DFT results

Fe3GeO4 [I-42m] by r²SCAN (remark: not the ground state) => unit cell volume (Z = 2) 204.4 Å³
tetragonal LiAgF4 [I4/mcm] by r²SCAN => unit cell volume 280.8 Å³, number of formula units Z 4, volume per atom 11.70 Å³
orthorhombic W5Ag [Cmmm] by GGA-PBEsol => unit cell volume 191.1 Å³, number of atoms in the cell 12
hexagonal NaLiO2 [P-6m2] by SevenNet-l3i5 (machine-learned potential) => unit cell volume 45.70 Å³, number of formula units Z 1